{"compound": "orthorhombic CdHg4SeTe4", "space_group": "No. 44", "method": "SevenNet-l3i5 (machine-learned potential)", "lowest optical phonon at the zone centre (negative if imaginary) [cm⁻¹]": 18.94}